First-principles data

Formula; Symmetry; Method; Calculated band gap [eV]
Ca1 Fe1 P1 Ru1 Si1; #44; PBEsol+DMFT; 0.0